Simulation summary

Ba2Cu2CoO2S2 (space group I4/mmm)
functional: DFT (PBEsol)
remark: other calculations of this phase find no net moment
magnetic moment: 1.93 μB per formula unit

monoclinic Ba1 Co2 O4 (space group C2/m)
functional: r²SCAN+U
net moment: 0.00 μB/formula unit

GeSi7 (space group P-43m)
functional: HSE06 hybrid DFT
total spin moment: 0.00 μB per formula unit

tetragonal N4 Si1 Ti2 (space group P4̄2m)
functional: r2SCAN meta-GGA
magnetic moment: 0.00 μB/formula unit

Fe8CoNi3 (space group P-3m1)
functional: AM05
remark: another spin order may be lower
magnetic moment per formula unit: 21.54 μB

V3O4 (space group P-1)
functional: r²SCAN+U
total spin moment: 0.00 μB per formula unit

cubic Co1 O6 Sr2 W1 (space group Fm3̄m)
functional: SCAN
remark: another spin order may be lower
total magnetic moment per formula unit: 3.0 μB

orthorhombic Cs1 Ga1 O2 (space group Immm)
functional: r2SCAN meta-GGA
M_tot: 0.00 μB per formula unit